| Crystal | Space group | Method | Result |
|---|---|---|---|
| Sr2Au7Zn12 | P-6 | r²SCAN | mean atoms-in-molecules (AIM) charge on Sr 1.43 e; mean atoms-in-molecules (AIM) charge on Au -1.00 e; mean atoms-in-molecules (AIM) charge on Zn 0.35 e |
| Sr3In8Al3 | #71 | r²SCAN | mean atoms-in-molecules (AIM) charge on Sr 1.33 e; mean atoms-in-molecules (AIM) charge on In -0.52 e; mean atoms-in-molecules (AIM) charge on Al 0.05 e |
| Mn2SnF8 | #12 | r²SCAN+U | mean atoms-in-molecules (AIM) charge on Mn 1.69 e; mean atoms-in-molecules (AIM) charge on Sn 2.86 e; mean atoms-in-molecules (AIM) charge on F -0.78 e |
| Dy3NTe3 | #14 | r²SCAN+rVV10 | mean atoms-in-molecules (AIM) charge on Dy 1.83 e; mean atoms-in-molecules (AIM) charge on N -1.79 e; mean atoms-in-molecules (AIM) charge on Te -1.23 e |
| La2AuIn8 | #123 | r²SCAN | mean atoms-in-molecules (AIM) charge on La 1.24 e; mean atoms-in-molecules (AIM) charge on Au -1.09 e; mean atoms-in-molecules (AIM) charge on In -0.17 e |
| TlLuTe2 | R-3m | r²SCAN+rVV10 | mean atoms-in-molecules (AIM) charge on Tl 0.50 e; mean atoms-in-molecules (AIM) charge on Lu 1.80 e; mean atoms-in-molecules (AIM) charge on Te -1.15 e |
| Ba2Ag3SnSb4 | #115 | r²SCAN+rVV10 | mean atoms-in-molecules (AIM) charge on Ba 1.34 e; mean atoms-in-molecules (AIM) charge on Ag -0.23 e; mean atoms-in-molecules (AIM) charge on Sn 0.07 e; mean atoms-in-molecules (AIM) charge on Sb -0.51 e |
| Na3Sr2YbBiAs2 | #38 | r²SCAN+rVV10 | mean atoms-in-molecules (AIM) charge on Na 0.76 e; mean atoms-in-molecules (AIM) charge on Sr 1.36 e; mean atoms-in-molecules (AIM) charge on Yb 1.32 e; mean atoms-in-molecules (AIM) charge on Bi -2.11 e; mean atoms-in-molecules (AIM) charge on As -2.11 e |
| SrGa3CmO7 | Cmm2 | r²SCAN | mean atoms-in-molecules (AIM) charge on Sr 1.66 e; mean atoms-in-molecules (AIM) charge on Ga 1.89 e; mean net Bader charge per curium atom 2.20 e; mean atoms-in-molecules (AIM) charge on O -1.36 e |
| VCr3 | #71 | r²SCAN | mean atoms-in-molecules (AIM) charge on V 0.45 e; mean atoms-in-molecules (AIM) charge on Cr -0.15 e |
| YPd4Au2 | I4/mmm | r²SCAN | mean atoms-in-molecules (AIM) charge on Y 1.87 e; mean atoms-in-molecules (AIM) charge on Pd -0.33 e; mean atoms-in-molecules (AIM) charge on Au -0.27 e |
| Rb2PuF7 | #15 | r²SCAN+U | mean atoms-in-molecules (AIM) charge on Rb 0.93 e; mean atoms-in-molecules (AIM) charge on Pu 3.02 e; mean atoms-in-molecules (AIM) charge on F -0.70 e |